First-principles data

AcBeThN<sub>3</sub> (P2<sub>1</sub>/m, no. 11) was studied in DFT (r2SCAN), where its beryllium electric field gradient (V<sub>zz</sub>) equals -0.76 ×10²¹ V/m², its EFG asymmetry parameter η at the Be site equals 0.18, its Be quadrupolar coupling constant C<sub>Q</sub> (absolute value) equals 0.975 MHz, its highest-frequency Be NQR line equals 0.490 MHz, its actinium electric field gradient (V<sub>zz</sub>) equals -28.4 ×10²¹ V/m² and its EFG asymmetry parameter η at the Ac site equals 0.18.